When TlUH2Cl8 (space group P-1) is calculated with r2SCAN+rVV10, the nearest neighbours (H–Cl) is 1.30 Å, the nearest neighbours (U–Cl) is 2.51 Å and the nearest neighbours (Tl–Cl) is 3.12 Å. We ran r2SCAN meta-GGA on In₂CuS₄ (space group #74) and found that its nearest neighbours (Cu–S) is 2.37 Å and its nearest neighbours (In–S) is 2.48 Å. We ran r2SCAN+rVV10 on C3H4F3NO (space group P21/c) and found that its nearest neighbours (H–N) is 1.03 Å, its nearest neighbours (C–H) is 1.09 Å, its nearest neighbours (C–O) is 1.24 Å and its nearest neighbours (C–F) is 1.34 Å. When Au₃V₄Ta₂C₃ (space group #15) is calculated with r2SCAN meta-GGA, the nearest neighbours (V–C) is 2.02 Å, the nearest neighbours (Ta–C) is 2.14 Å and the nearest neighbours (V–Au) is 2.82 Å. We ran r2SCAN meta-GGA on FeRhIr4 (space group Pmmm) and found that its nearest neighbours (Ir–Ir) is 2.63 Å, its nearest neighbours (Fe–Ir) is 2.65 Å and its nearest neighbours (Rh–Rh) is 2.71 Å. We ran r2SCAN meta-GGA on PdMg₂O₄ (space group #74) and found that its nearest neighbours (Mg–O) is 1.93 Å and its nearest neighbours (Pd–O) is 2.01 Å. We ran r2SCAN meta-GGA on FeVSi (space group #38) and found that its nearest neighbours (Fe–Si) is 2.29 Å and its nearest neighbours (V–Si) is 2.48 Å. We ran r2SCAN meta-GGA on Pd₃Ca₂GeSi₄ (space group #115) and found that its nearest neighbours (Pd–Si) is 2.39 Å, its nearest neighbours (Ge–Si) is 2.54 Å and its nearest neighbours (Ca–Si) is 3.14 Å. When K₂TeF₆ (space group #136) is calculated with r2SCAN meta-GGA, the nearest neighbours (Te–F) is 2.08 Å and the nearest neighbours (K–F) is 2.60 Å. When Pr4Ga2O9 (space group P21/c) is calculated with r2SCAN meta-GGA, the nearest neighbours (Ga–O) is 1.81 Å and the nearest neighbours (Pr–O) is 2.34 Å. We ran r2SCAN meta-GGA on Zn₃Pt₄MgSr₂ (space group #115) and found that its nearest neighbours (Pt–Zn) is 2.53 Å, its nearest neighbours (Mg–Pt) is 2.62 Å and its nearest neighbours (Sr–Zn) is 3.25 Å. When Zn₂MgBaSi₂ (space group #164) is calculated with r2SCAN meta-GGA, the nearest neighbours (Zn–Si) is 2.47 Å, the nearest neighbours (Mg–Zn) is 2.85 Å and the nearest neighbours (Ba–Si) is 3.38 Å.